DFT results

| Formula | Symmetry | Case | Functional | Remark | Result |
|---|---|---|---|---|---|
| Hf2SnSiO8 | Cmm2 | - | r2SCAN meta-GGA | - | lowest optical phonon at the zone centre (negative if imaginary) 77.50 cm⁻¹ |
| Ga2 Ge1 Te1 | I-42d, No. 122 | +2% biaxial strain in the (001) plane | PET-OMat-S (machine-learned potential) | - | energy relative to the unstrained cell 4.632 meV/atom; mean in-plane stress, positive in tension 1.304 GPa |
| Cu3Au-type Mn3Ge | - | - | r2SCAN meta-GGA | - | density 7.13 g/cm³; energy above competing phases 21 meV/atom; states at Fermi level 0.54 per eV per atom |
| YNi12B6 | R-3m | - | r2SCAN meta-GGA | - | elastic constant (C11) 355 GPa; elastic constant (C12) 151 GPa; elastic constant (C13) 139 GPa; elastic constant (C33) 357 GPa; elastic constant (C44) 112 GPa; elastic constant (C14) -22.1 GPa |
| Mg2HgCdTe4 | I-42m | - | Boltzmann equation in r2SCAN+rVV10 | - | share of the lattice thermal conductivity that is tunnelling between modes at 300 K by the Boltzmann equation in r2SCAN 4.74 %; ratio of the lattice thermal conductivity in r2SCAN with dispersion forces at 300 K in the best direction to that in the worst 1.44; lattice thermal conductivity in r2SCAN with dispersion forces at 300 K in the worst direction 1.26 W/(m K); mean width of the phonons, as a share of their frequency, in r2SCAN with dispersion forces at 300 K 2.4 %; mean lattice thermal conductivity at 300 K by the Boltzmann equation in r2SCAN 1.63 W/(m K) |
| Sc4OsCl4 | C2/c | 189Os Mössbauer spectrum | r2SCAN meta-GGA | - | isomer shift against a source of ¹⁸⁹Ir (Os) -1.72 mm/s |
| Ag3 Al2 Zn4 | C2/m, No. 12 | - | r2SCAN meta-GGA | - | electrons per atom (filled shells, Ag 4d) 9.8; band centre from the Fermi level (filled shells, Ag 4d) -5.86 eV; electrons per atom (filled shells, Zn 3d) 10; band centre from the Fermi level (filled shells, Zn 3d) -8.02 eV; electrons per atom (filled shells, Al 3p) 2.9; band centre from the Fermi level (filled shells, Al 3p) -4.06 eV |
| Co1 Fe1 V2 | P4/mmm, No. 123 | on the lattice of Ti2FeCo | DFT-LDA | - | density of states within about 0.2 eV of the Fermi level 1.473 states/eV per atom; mean Fermi velocity 1.908 10⁵ m/s; spin polarisation near the Fermi level 49.31 %; largest spin moment on one atom 1.224 μB |
| thortveitite (Sc2Si2O7) | C2/m | (111) surface | r2SCAN meta-GGA | - | surface energy 1.25 J/m2 |
| Ba1 In1 La1 O4 | P21/c, No. 14 | - | r2SCAN meta-GGA | - | mean electron mass 0.41 m_e |
| Fe1 Ni1 Sb2 Ti2 | R3m, No. 160 | - | r2SCAN meta-GGA | - | strongest Raman line 266 cm-1; strongest Raman line percent of area 21; strongest Raman line efficiency 3700 ×10⁻⁹ per cm per sr; total Raman efficiency 17000 ×10⁻⁹ per cm per sr; mean electronic permittivity 20.36 |
| Ge1 Na3 Te3 | P21/c, No. 14 | (010) facet | r2SCAN meta-GGA | - | surface energy 0.19 J/m2 |
| Y2Nb2GeSi | P4mm | - | r2SCAN meta-GGA | - | resistivity times mean free path along worst axis 46.3 ×10⁻¹⁶ Ω m²; spin polarisation of current 28 % |
| Ba2 Cr4 Na1 P4 | I4mm, No. 107 | - | r2SCAN+rVV10 | - | net moment 0.00 μB/atom |
| CaLaSi | Pnma | - | r2SCAN meta-GGA | - | bulk modulus 49 GPa |
| Al1 Co2 Si2 | P-3m1, No. 164 | - | r2SCAN meta-GGA | - | root-mean-square Fermi velocity 5.76 10⁵ m/s; plasma frequency along a 4.84 eV; plasma frequency along b 4.84 eV; plasma frequency along c 3.73 eV |
| hexagonal NbAu2(11-20) on orthorhombic MoO3(100) | - | - | r2SCAN+rVV10 | this method failed a lab check: work of separation | work of separation 1.41 J/m² |
| CdSiP2 | I-42d | Ce on Cd's site, in the growth that favours it most | r2SCAN with HSE06 band edges | - | formation energy with Fermi level in mid gap 1.75 eV |
| hexagonal Sr(0001) on top of cubic KCl(100) | - | - | r2SCAN+rVV10 with HSE06 band edges | this method failed a lab check: a barrier's change between two metals on one substrate | electron barrier 0.724 eV; hole barrier 5.87 eV |
| Al5 Mn1 Sc1 | P4/mmm, No. 123 | - | r2SCAN + spin-orbit coupling | - | magnetic anisotropy constant 0.16 MJ/m³; magnetic anisotropy energy 0.12 meV per magnetic atom |
| m-HfO2 | - | pair made of a S-on-O substitution and the F interstitial | HSE06 hybrid DFT | S_O–F_i can rearrange into a lower defect; F_i can rearrange into a lower defect | binding energy (positive if they attract) (Fermi level at mid-gap) 0.54 eV; binding energy (positive if they attract) (Fermi level at the conduction band's bottom) 0.42 eV |
| ordered Ir2ZnGa0.5Al0.5 | P4/mmm, No. 123 | - | r2SCAN+rVV10 | - | work of adhesion to Cu(111) by r2SCAN+rVV10 3.77 J/m² |
| vacancy-ordered double perovskite Rb2TeCl6 | Fm-3m | - | r2SCAN+rVV10 | - | bulk modulus 18 GPa |
| Co1 Cs2 Se2 | Ibam, No. 72 | - | HSE06 hybrid DFT | - | calculated band gap 3.19 eV |